Calculated properties

- Al$_3$Si$_2$Sr$_3$ [Cmcm]: r²SCAN colour CIELAB (L*) 72, colour CIELAB (a*) 0.00, colour CIELAB (b*) -3, colour CIELAB (C*) 3
- (0001) cobalt(II) titanate surface [R-3], top layer Co, then 3 O, from the bulk band edges: HSE06 surface electron affinity 2.10 eV
- nickel(II) titanate [R3c]: DD-r2SCANH (remark: not the ground state) calculated widest gap near the Fermi level 3.306 eV, calculated gap between filled and empty levels 3.306 eV, largest spin moment on one atom 1.712 μB [measured: NiTiO3 (ilmenite, R-3): ordered moment = 2.25 μB (for Ni)]
- Ca$_3$CuZn$_3$ [C2/m]: r²SCAN interband ε2 (3 eV) 4.1, interband ε2 (5 eV) 3.3